Simulation summary

At the r2SCAN+U level, NiWO₄ (space group I4₁md) shows a unit-cell volume of 260.2 Å³ and a number of atoms in the cell of 24. According to r2SCAN+rVV10, Au₂CuSn (space group P4/mmm) has a unit-cell volume (Z = 1) of 68.62 Å³. According to r2SCAN+D3(BJ), Ga₂AlNAs₂ (space group P3m1) has a unit-cell volume (Z = 1) of 108.8 Å³. According to r²SCAN, VSn₂ (space group Fddd) has a unit-cell volume (Z = 16) of 965.8 Å³. At the r²SCAN level, Sc₂ZrAg (space group Fm-3m) shows a unit-cell volume of 345.8 Å³ and a number of atoms in the cell of 16. According to r2SCAN+U, LaNdFe₂O₆ (space group Pmc2₁) has a unit-cell volume of 241.8 Å³ and a number of formula units Z of 2. According to SevenNet-0 (machine-learned potential), high-pressure orthorhombic FeP₄ has a unit-cell volume of 284.2 Å³ and a number of formula units Z of 4. At the SCAN level, tetragonal PbTiO₃ shows a unit-cell volume of 63.10 Å³, a number of formula units Z of 1 and a volume per atom of 12.62 Å³. According to r²SCAN, Ca₂TeO₅ (space group C2/c) has a unit-cell volume of 424.3 Å³ and a number of formula units Z of 4. According to r²SCAN, BaZrSnO₅ (space group P4/nmm) has a unit-cell volume (Z = 2) of 415.2 Å³. At the CHGNet 0.3.0 (machine-learned potential) level, IrWO₅ (space group Amm2) shows a unit-cell volume (Z = 2) of 192.3 Å³. At the PBE+D3(BJ) level, NbSSe (space group P-6m2) shows a unit-cell volume (Z = 4) of 231.9 Å³ and a volume per atom of 19.32 Å³. According to GGA-PBE, HfPdSi (space group Pnma) has a unit-cell volume (Z = 4) of 196.7 Å³ and a volume per atom of 16.39 Å³. According to r²SCAN, K3BiO4 (space group P-1) has a unit-cell volume of 303.0 Å³ and a number of formula units Z of 2. According to r²SCAN, La3Au2Si4 (space group C2/m) has a unit-cell volume of 411.6 Å³, a number of atoms in the cell of 18 and a volume per atom of 22.87 Å³. According to r²SCAN, Sn₂Zr₃CGe₄ (space group Imm2) has a unit-cell volume of 514.8 Å³ and a number of formula units Z of 2.